We ran r2SCAN meta-GGA on Ba2Ge3Si (Fmmm) and found that its reflectance at 450 nm is 41 %, its reflectance at 550 nm is 42 %, its reflectance at 633 nm is 43 % and its reflectance at 650 nm is 44 %.
When Pt12TiY3 (P4/mmm) is calculated with r2SCAN meta-GGA, the reflectance at 450 nm is 64 %, the reflectance at 550 nm is 57 %, the reflectance at 633 nm is 57 % and the reflectance at 650 nm is 57 %.
We ran r2SCAN meta-GGA on Sc8GeAs3Se4 (R-3m) and found that its reflectance at 450 nm is 33 %, its reflectance at 550 nm is 34 %, its reflectance at 633 nm is 34 % and its reflectance at 650 nm is 34 %.
When AlZnPt6 (P4/mmm) is calculated with r2SCAN meta-GGA, the reflectance at 450 nm is 65 %, the reflectance at 550 nm is 63 %, the reflectance at 633 nm is 57 % and the reflectance at 650 nm is 56 %.
We ran r2SCAN meta-GGA on Ni3Zr2Sc (P4/mmm) and found that its reflectance at 450 nm is 40 %, its reflectance at 550 nm is 43 %, its reflectance at 633 nm is 44 % and its reflectance at 650 nm is 45 %.
When AuIrSc2C (P4/mmm) is calculated with r2SCAN meta-GGA, the reflectance at 450 nm is 38 %, the reflectance at 550 nm is 47 %, the reflectance at 633 nm is 48 % and the reflectance at 650 nm is 48 %.
When Rh2PdTe2 (Ibam) is calculated with r2SCAN meta-GGA, the reflectance at 450 nm is 53 %, the reflectance at 550 nm is 56 %, the reflectance at 633 nm is 57 % and the reflectance at 650 nm is 57 %.
When InRh4Fe3 (P4/mmm) is calculated with r2SCAN meta-GGA, the reflectance at 450 nm is 59 %, the reflectance at 550 nm is 56 %, the reflectance at 633 nm is 56 % and the reflectance at 650 nm is 55 %.
We ran r2SCAN meta-GGA on AlInPt4Y2 (P-3m1) and found that its reflectance at 450 nm is 45 %, its reflectance at 550 nm is 49 %, its reflectance at 633 nm is 56 % and its reflectance at 650 nm is 56 %.
We ran r2SCAN meta-GGA on Ba3Au4Sn4 (Immm) and found that its reflectance at 450 nm is 41 %, its reflectance at 550 nm is 49 %, its reflectance at 633 nm is 56 % and its reflectance at 650 nm is 57 %.
We ran r2SCAN meta-GGA on AlZnZr6 (P4/mmm) and found that its reflectance at 450 nm is 53 %, its reflectance at 550 nm is 56 %, its reflectance at 633 nm is 59 % and its reflectance at 650 nm is 59 %.
We ran r2SCAN meta-GGA on Ag3RhLa4 (P4/mmm) and found that its reflectance at 450 nm is 46 %, its reflectance at 550 nm is 53 %, its reflectance at 633 nm is 45 % and its reflectance at 650 nm is 45 %.
We ran r2SCAN meta-GGA on Cu3NiSr2Ge4 (P-4m2) and found that its reflectance at 450 nm is 35 %, its reflectance at 550 nm is 56 %, its reflectance at 633 nm is 64 % and its reflectance at 650 nm is 65 %.
We ran r2SCAN meta-GGA on Sc2GaSn3 (I41/amd) and found that its reflectance at 450 nm is 55 %, its reflectance at 550 nm is 59 %, its reflectance at 633 nm is 60 % and its reflectance at 650 nm is 60 %.
We ran r2SCAN+rVV10 on ZrLaSb2 (R-3m) and found that its reflectance at 450 nm is 41 %, its reflectance at 550 nm is 40 %, its reflectance at 633 nm is 40 % and its reflectance at 650 nm is 41 %.
When GaAu2BaGe (P4/nmm) is calculated with r2SCAN meta-GGA, the reflectance at 450 nm is 60 %, the reflectance at 550 nm is 62 %, the reflectance at 633 nm is 60 % and the reflectance at 650 nm is 61 %.